Crystal  Space group  Case  Method  Remark  Result  measured
nickel cobalt telluride (NiCoTe4)  C2/m  -  r2SCAN+rVV10  -  interband ε2 (0.5 eV) 34; interband ε2 (0.75 eV) 33; interband ε2 (1 eV) 28; interband ε2 (1.25 eV) 28; interband ε2 (1.5 eV) 28; interband ε2 (2 eV) 21  -
C7H15B10CoS2  P-1  -  r2SCAN+rVV10  -  electron mass (along [11−1]) 34 m_e  -
gallium zirconium nitride (GaZr3N2)  P63/mmc  -  r2SCAN meta-GGA  -  plasma frequency 2.95 eV; rms Fermi velocity 3.23 ×10⁵ m/s; resistivity times mean free path 19.7 ×10⁻¹⁶ Ω m²; lowest plasma frequency 2.82 eV; highest plasma frequency 3.02 eV; resistivity times mean free path along best axis 18.5 ×10⁻¹⁶ Ω m²  -
ScHf2Pt9 intermetallic  P4/mmm  -  r2SCAN meta-GGA  -  shear modulus 109 GPa; Young's modulus 285 GPa; Poisson ratio 0.30; density 18.7 g/cm³; hydrostatic bulk modulus 240 GPa; universal anisotropy index 0.36  -
YSc2Au4In intermetallic  R-3m  -  r2SCAN meta-GGA  -  electrons per atom (filled shells, Y 4d) 2.2; band centre from the Fermi level (filled shells, Y 4d) -2.91 eV; electrons per atom (filled shells, Sc 3d) 1.9; band centre from the Fermi level (filled shells, Sc 3d) -2.48 eV; electrons per atom (filled shells, Au 5d) 9.6; band centre from the Fermi level (filled shells, Au 5d) -5.23 eV  -
V5Mo intermetallic  C2/m  -  r2SCAN meta-GGA  -  density 7.04 g/cm³  -
monoclinic ZrO2  P21/c  vacancy-Ti pair (V_{Zr}–Ti_{Zr})  HSE06 hybrid DFT  the host may rearrange around Ti_Zr–v_Zr(-2); Ti_Zr–v_Zr can rearrange into a lower defect; the host may rearrange around v_Zr(-2); v_Zr can rearrange into a lower defect  binding energy (positive if they attract) (Ti_Zr(0) + v_Zr(-2) → Ti_Zr–v_Zr(-2)) 0.62 eV  -
NaLiNbCl6  P-31c  -  r2SCAN+rVV10  -  electron density of states mass 3.8 m_e; effective density of conduction states at 300 K 1.9e+20 per cm³; distance to the next conduction band of its spin 0.00 eV; distance to the conduction bottom of the other spin 0.45 eV; hole mass 4.5 m_e; hole density of states mass 2.7 m_e  -
KPrO2  R-3m  -  r2SCAN meta-GGA  -  mean Bader charge (K) 0.81 e; mean Bader charge (Pr) 2.11 e; mean Bader charge (O) -1.46 e  -
Ca2Rh5InGe2  P4/mbm  -  r2SCAN meta-GGA  -  colour CIELAB (L*) 78; colour CIELAB (a*) 0.00; colour CIELAB (b*) 9; colour CIELAB (C*) 9  -
calcium nickel ruthenium germanide (CaNiRuGe2)  I-4m2  -  HSE06 hybrid DFT  -  density of states within about 0.4 eV of the Fermi level 0.266 states/eV per atom  -
Ta14AuS2  R-3  (10-11) surface, ending in half a plane of Au over Ta  r2SCAN meta-GGA  -  tensile surface stress averaged over directions 2.8 N/m  -
Ag2Ga2Sn  C2/m  -  r2SCAN meta-GGA  -  interband ε2 (0.5 eV) 57; interband ε2 (0.75 eV) 42; interband ε2 (1 eV) 38; interband ε2 (1.25 eV) 36; interband ε2 (1.5 eV) 38; interband ε2 (2 eV) 31  -
magnesium cadmium zinc oxide (MgCdZn2O4)  I-42m  -  r2SCAN shifted to the HSE06 gap  -  calculated onset above band gap 0.04 eV; onset of direct absorption at 10 per μm 3.18 eV; direct absorption at 589 nm 0.00 per μm; efficiency of an ideal solar cell 0.5 μm thick by direct absorption 12.0 %  -
Y3Zn2Al4 intermetallic  C2/m  -  r2SCAN meta-GGA  -  interband ε2 (3 eV) 15; interband ε2 (5 eV) 7.5  -
rubidium lithium lead oxide (Rb2Li14Pb3O14)  Immm  Pb-on-Li antisite defect, 16o site at (0.23, 0.34, 0.13)  r2SCAN with HSE06 band edges  further charges may be stable  emission width at 300 K (electron capture at charge +3) 0.61 eV  -
C9H12N2O7S  P-1  -  r2SCAN+rVV10  -  energy above hull 153 meV/atom; cohesive energy 4.77 eV/atom; density 1.71 g/cm³  -
indium aluminum nitride (In2Al3N5)  R-3m  -  HISS  -  calculated smallest direct gap 4.515 eV  -
Cr1 F1 In1 O4  C2/m  (20-1) facet, O-terminated, with F beneath, from the bulk band edges  HSE06 hybrid DFT  -  surface electron affinity 5.3 eV  -
magnesium zinc oxide (Mg3ZnO4)  Pm-3m  -  full matrix elements in PBEsol, on HSE06's bands  -  electron mobility from full matrix elements 290 cm²/(V s)  -
tin arsenide (Sn4As)  R-3m  (01-15) facet  r2SCAN meta-GGA  -  work function 4.2 eV  -
amorphous Ti58Mo24W6Si12 (at.%)  -  -  r2SCAN meta-GGA  a learned potential made the glass  density 6.66 g/cm³  -
zirconium telluride (ZrTe3)  P21/m  -  r2SCAN+rVV10  -  calculated band gap with spin-orbit coupling 0.00 eV  band gap = 0 eV (monoclinic, a metal, no gap)
Cd3Se2S  Cc  interstitial H, in the growth that favours it most  r2SCAN+rVV10 with HSE06 band edges  further charges may be stable  formation energy with Fermi level in mid gap 1.29 eV  -